First-principles data

r2SCAN with HSE06 band edges gives the Hf<sub>5</sub>Ge<sub>3</sub>/Si(110) metal-semiconductor junction an electron barrier of 0.65 eV and a hole barrier of 0.47 eV.
r2SCAN meta-GGA gives tetragonal Mg<sub>2</sub>CuSn (P4/mmm, No. 123) (with the lattice vectors of Mg<sub>2</sub>AuSn) a density of states within about 0.2 eV of the Fermi level of 0.326 states/eV per atom, a Drude plasma energy (mean over directions) of 8.471 eV, a Drude plasma energy (in the basal plane) of 8.664 eV, a Drude plasma energy (along c) of 8.069 eV, a resistivity times mean free path, ρλ (mean over directions) of 9.274 10⁻¹⁶ Ω m² and a resistivity times mean free path, ρλ (in the basal plane) of 9.029 10⁻¹⁶ Ω m².
r2SCAN meta-GGA predicts that ScZr2 (Cmcm) has a volume of 24 Å³/atom.
r2SCAN+rVV10 predicts that CaGeCl4 (C2) has a hole density of states mass of 2.9 m_e, an effective density of valence states at 300 K of 1.2e+20 per cm³ and a distance to the next valence band of 1.48 eV.
r2SCAN+rVV10 predicts that monoclinic CsNaRuBr<sub>6</sub> (C2, No. 5) has an electron effective mass of 30.00 m_e.
r2SCAN meta-GGA gives cubic Tl<sub>2</sub>B<sub>12</sub>H<sub>12</sub> (thallium dodecahydro-closo-dodecaborate) (Fm-3, No. 202) an electrons per atom (filled shells, Tl 6s) of 1.9, a band centre from the valence band top (filled shells, Tl 6s) of -2.55 eV, an electrons per atom (filled shells, Tl 6p) of 0.4, a band centre from the valence band top (filled shells, Tl 6p) of -3.28 eV, an electrons per atom (filled shells, B 2p) of 2.4 and a band centre from the valence band top (filled shells, B 2p) of -2.77 eV.
r2SCAN+rVV10 gives trigonal La<sub>2</sub>O<sub>3</sub>(01-11) with a LiZn(111) overlayer (remark: this method failed a lab check: work of separation) a work of separation of 0.98 J/m².
OFR2 gives tetragonal AgHg<sub>2</sub>AlTe<sub>4</sub> (I-42m, No. 121) (at 1.5 gigapascals) a volume of 31 Å³/atom.
CAM-B3LYP predicts that tetragonal CdSnN<sub>2</sub> (cadmium tin nitride) (I-42d, No. 122) (with the lattice vectors of CdGeN<sub>2</sub>) has a computed band gap of 4.0 eV.
r2SCAN+U gives tetragonal Sr<sub>2</sub>CoSbO<sub>6</sub> (I4/mmm, No. 139) a hole mass (in the ab plane) of 0.73 m_e.
HSE06 hybrid DFT gives triclinic C<sub>20</sub>H<sub>16</sub>N<sub>4</sub>O<sub>4</sub> (P-1, No. 2) a computed least direct gap of 3.03 eV and a computed band gap with spin-orbit coupling of 2.97 eV.
r2SCAN+rVV10 shifted to the HSE06 gap predicts that WOBr4 (I4) has a refractive index at 589 nm (across c) of 3.96 and a refractive index at 589 nm (along c) of 2.66.